Sc2Rh5P2 (space group P4/mmm) / r²SCAN / bulk modulus: 189 GPa